Formula  Symmetry  Method  Magnetic moment [μB/formula unit]
trigonal N4 Si2 Zr1  P-3m1  DFT (r2SCAN)  0.00